Computed values

ZnFeF5 in P-1; r²SCAN+U; Néel temperature TN 44 K; mean-field ordering temperature 127 K; Curie–Weiss temperature -142 K; magnon energy bandwidth 14 meV; spin-wave velocity vsw (maximum) 7.3 km/s; minimum spin-wave velocity 1.6 km/s